Task: estimate the r²SCAN result for orthorhombic BaLaCu10 [Pmmm].
Answer: unit cell volume 193.2 Å³ and number of atoms in the cell 12

Task: estimate the GGA-PBE result for tetragonal RbAuF4 [I4/mcm].
Answer: conventional cell volume (Z = 4) 497.5 Å³ and volume per atom 20.73 Å³